| crystal | space group | functional | remark | result |
|---|---|---|---|---|
| AuCa2O2Cl | R-3m, #166 | r2SCAN | - | average volume per atom 19 Å^3/atom |
| Zn2CaSrF8 | I-4, #82 | r2SCAN | signs depend on the cell's orientation | optical-phonon contribution to the Pockels tensor element r63 -0.23 pm/V; optical-phonon contribution to the Pockels tensor element r41 0.20 pm/V; optical-phonon contribution to the Pockels tensor element r51 -0.10 pm/V; optical-phonon contribution to the Pockels tensor element r13 -0.01 pm/V |
| PdRuLa4 | C2/c, #15 | r2SCAN | - | La–Ru nearest-neighbor distance 2.79 angstrom; La–Pd nearest-neighbor distance 2.90 angstrom |
| Ba4MnTaO8 | Cmmm | r2SCAN+U and HSE06 | - | highest polar longitudinal optical phonon frequency 635 1/cm |
| PtPd5 | P-62m, #189 | EAM (force field) | - | arithmetic mean of the Voigt and Reuss shear moduli 56.30 GPa; isotropic Young's modulus in the Voigt–Reuss–Hill (VRH) scheme 153.8 GPa; elastic stiffness c11 293.3 GPa; elastic stiffness c12 170.1 GPa; elastic stiffness c13 127.0 GPa; elastic stiffness c33 294.8 GPa |
| SnNi2Sc | P6_3/mmc, #194 | r2SCAN | - | elastic stiffness constant C11 226 GPa; elastic stiffness constant C12 93.2 GPa; elastic stiffness constant C13 79.2 GPa; elastic stiffness constant C33 282 GPa; elastic stiffness constant C44 38.3 GPa |
| Tl2AcO | P4/nmm, #129 | r2SCAN+rVV10 | - | absorptive part of the interband relative permittivity at 3 eV 14; absorptive part of the interband relative permittivity at 5 eV 3.2 |
| lithium niobite (NbLiO2) | - | r2SCAN | - | shear modulus G 111 GPa; modulus of elasticity 272 GPa |